Simulation summary

* MnVI4 [P2/m]: r²SCAN+U+rVV10 convex hull distance ΔE_hull 0.0 meV atom⁻¹, crystallographic density Dx 5.11 g/cc, energy of formation including the spin-orbit interaction -0.793 eV per atom
* Sr6IrZn2 [P2_1/c]: DFT-r2SCAN shortest Sr–Ir bond length 2.89 Å, shortest Sr–Zn bond length 3.29 Å
* Li2CrV(PO4)2(OH)2 [P-1]: DFT-HSE06 computed band-gap energy 3.3 eV
* Cs2NaHoI6 [I4/m]: r²SCAN+rVV10 (remark: 4f levels left out) convex hull distance ΔE_hull 3 meV atom⁻¹, crystallographic density Dx 4.62 g/cc, energy of formation including the spin-orbit interaction -1.668 eV per atom
* Y3CuSiS7 [P6_3], Cu_Y: DFT-HSE06 (remark: further charges may be stable) (0/−1) defect level above the top of the valence band 0.27 eV, (0/−1) defect level below the bottom of the conduction band 2.48 eV, (−1/−2) defect level above the top of the valence band 1.23 eV, (−1/−2) defect level below the bottom of the conduction band 1.51 eV
* wurtz-stannite Cu2MgSiS4 (010) grown on chalcopyrite-type CuPN2 (110): r²SCAN+rVV10 with HSE06 band edges hole barrier from Cu2MgSiS4 into CuPN2 0.435 eV, electron barrier from CuPN2 into Cu2MgSiS4 0.254 eV
* SrZn2 [P6/mmm]: DFT-r2SCAN frequency of the lowest Γ-point optical mode (negative values denote imaginary frequencies) 112.8 cm^-1
* Ti3Co2Pt [P4/mmm]: r²SCAN+SOC theoretical limit of the magnetic energy product (BH)_max 29 kJ/m³, spin magnetization 0.38 T